Simulation summary

CuGaSn2O6 in R3 / SevenNet-0 (machine-learned potential) / cell volume V (hexagonal axes): 354.7 Å³ / number of formula units Z: 3
Cd₂Ge₂PSbAs₂ in C2 / r²SCAN / unit cell volume: 415.3 Å³ / number of formula units Z: 2
MnPtO₄ in I4₁md / r²SCAN / conventional cell volume (Z = 4): 240.7 Å³
L12 Ni3Pt in Pm-3m / PBEsol / unit cell volume: 46.79 Å³ / number of atoms in the cell: 4
ordered MgS₀.₅Se₀.₅ in I4₁/amd / PBEsol / unit-cell volume: 300.6 Å³ / number of atoms in the cell: 16
beta-manganese pyrovanadate in C2/m / PBE / unit cell volume: 277.9 Å³ / number of formula units Z: 2
Pd2AgSn in Fm-3m / PBE / conventional cell volume: 277.4 Å³ / number of formula units Z: 4
ZrSiGeO6 in P2 / MACE-MPA-0 (machine-learned potential) / unit cell volume (9 atoms): 168.0 Å³
AlHSe in I2₁2₁2₁ / r²SCAN+rVV10 / cell volume: 242.9 Å³ / number of atoms in the cell: 12 / volume per atom: 20.24 Å³
Co₂AgAl in P-6m2 / PBEsol / unit cell volume (4 atoms): 50.88 Å³
trigonal barium disilicide / LDA / unit cell volume (Z = 1): 71.77 Å³
CrMoN2 in P-3m1 / MACE-MPA-0 (machine-learned potential) / unit cell volume (4 atoms): 37.04 Å³ / volume per atom: 9.260 Å³
MgCdSe2 in I-42d / HSE06 / unit cell volume: 441.1 Å³ / number of formula units Z: 4
KMn₂Fe₈GaAs₄ in P2/m / r²SCAN / unit cell volume (16 atoms): 250.2 Å³
NiCrO4 in C2/m / r²SCAN+U / cell volume (48 atoms): 569.3 Å³
Al4B4Sb5As3 in P3m1 / PBE / unit cell volume: 349.1 Å³ / number of atoms in the cell: 16